| Crystal | Space group | System | Method | Remark | Atomic volume [A^3/atom] |
|---|---|---|---|---|---|
| monoclinic TlNpBr5 | C2/c | - | r2SCAN+U | - | 39.4 |
| Au0.492Ag0.508 | Fm-3m | chemically disordered alloy | DFT-r2SCAN | - | 17.4 |
| orthorhombic UFeS3 | Cmcm | +2.4% [001] uniaxial strain | DFT-r2SCAN | doubtful: it relaxed to a cell whose proportions differ from the given one's by over 8% | 19.4 |
| tetragonal ordered Hf0.5Zr0.5Pt6In | I4/mmm | - | HSE12s | - | 16.0 |
| tetragonal CaYSn2 | P4/mmm | - | r2SCAN+SOC | - | 27.2 |
| hexagonal LiSnP | P63mc | - | DFT-r2SCAN | - | 24.5 |
| FrY2F7 | Cmmm | - | DFT-r2SCAN | - | 18.0 |
| triclinic AgIrBr2F4 | P-1 | - | DFT-r2SCAN | - | 18.2 |